Formula & Symmetry & Case & Theory & Remark & Acceptor ionization energy (-1/0) [eV] & (-1/0) acceptor level below the conduction band [eV] & (-3/-1) transition level above the valence band [eV] & (-3/-1) transition level below the conduction band [eV] \\
\hline
AgAlSiSe4 & I-4 & Se on Al's site & r2SCAN+rVV10 with HSE06 band edges & further charges may be stable & 1.27 & 1.67 & 2.37 & 0.57 \\